Simulation summary

Compound & Symmetry & System & Theory & 300 K Seebeck coefficient when doped to 1e+18 carriers per cubic centimeter [μV/K] & 300 K Seebeck coefficient when doped to 1e+19 carriers per cubic centimeter [μV/K] & 300 K Seebeck coefficient when doped to 1e+20 carriers per cubic centimeter [μV/K] & 300 K Seebeck coefficient when doped to 1e+21 carriers per cubic centimeter [μV/K] \\
\hline
hexagonal K₆MgO₄ & P6₃mc & holes & HSE06 with spin–orbit coupling & 648 & 449 & 255 & 80 \\
cubic MoZn₇ & Fm3̄m & holes & HSE06 with spin–orbit coupling & 2 & 2 & 2 & 2 \\